Simulation summary

DFT-r2SCAN predicts that AlCaCu₄ [Cmmm, no. 65] has a net moment m per formula unit of 0.00 Bohr magnetons.